Calculated properties

compound, space group, system, theory, remark, result
Hg₂BeTe₃, "Cmc2₁, no. 36", -, r2SCAN+rVV10 shifted to the HSE06 gap, -, index of refraction for a-polarized light (589 nm) 3.70; refractive index along the b axis at 589 nm 3.71; nc(589 nm) 3.54
LaSmTa₂O₈, "P2₁, no. 4", -, DFT-r2SCAN, 4f moments left out, net magnetization 0.00 μB/atom
BaMgSe₂, "Cmcm, no. 63", -, DFT-PBEsol, -, harmonic average of the effective mass of holes over crystal directions 0.507 m_0
chalcopyrite ZnGeP₂, "I4̄2d, no. 122", -, an optimally tuned hybrid (PBE-based), -, short-range HFX fraction αSR (tuned) 21.4 %; position variance ⟨r²⟩ − ⟨r⟩² of the tuning Wannier function 2.97 Å²
Ta₃₂N₃, "P2/m, no. 10", -, DFT-r2SCAN, -, "intraband plasma frequency 4.30 eV; vF,rms 3.75 ×10⁵ m/s; ρλ 10.5 ×10⁻¹⁶ Ω m²; ωp,min 2.79 eV; plasma frequency along the direction where it is highest 6.28 eV; resistivity–mean free path product along the best axis 5.10 ×10⁻¹⁶ Ω m²"
BaMgTe₂O₇, "Ama2, no. 40", "sulfur replacing oxygen (SO), direct coordinates 0.01 0.14 0.69, Wyckoff symbol 8c", r2SCAN with HSE06 band edges, further charges may be stable, (+2/0) CTL above the VBM 1.71 eV; (+2/0) CTL below the CBM 2.10 eV
CrOBr, "Pmmn, no. 59", -, r2SCAN+rVV10, -, energy barrier for interlayer sliding 4.14 meV Å⁻²; interlayer sliding barrier (at the harder gap if there are two) 4.14 meV Å⁻²
Li₆NI₂Br, "I4/m, no. 87", -, DFT-HSE06, -, calculated smallest direct gap 3.67 eV; calculated energy gap including spin-orbit interaction 3.53 eV; calculated Eg^dir (with SOC) 3.60 eV
AlZr₄S₈, "F4̄3m, no. 216", -, DFT-r2SCAN, -, distance between the nearest aluminum and sulfur atoms 2.29 angstrom; distance between the nearest zirconium and sulfur atoms 2.52 angstrom
Li₂CaNpS₄, "I4̄m2, no. 119", -, DFT-r2SCAN, -, m*_DOS (electrons) 9.2 m_0; effective density of states in the conduction band at room temperature 7e+20 cm⁻³; E(next same-spin CB) − E(lowest CB) 0.04 eV; effective mass (holes) 4.1 m_0; valence-band density-of-states effective mass 4.3 m_0; valence-band effective DOS at room temperature 2.2e+20 cm⁻³
GaSi₂Sb, "I4̄2d, no. 122", -, DFT-HSE06, -, calculated smallest direct gap 1.01 eV
La₂AuAl₃, "Fmmm, no. 69", -, DFT-r2SCAN, -, absorptive part of the interband relative permittivity at 0.5 eV 54; absorptive part of the interband relative permittivity at 0.75 eV 32; absorptive part of the interband relative permittivity at 1 eV 24; absorptive part of the interband relative permittivity at 1.25 eV 26; absorptive part of the interband relative permittivity at 1.5 eV 18; absorptive part of the interband relative permittivity at 2 eV 16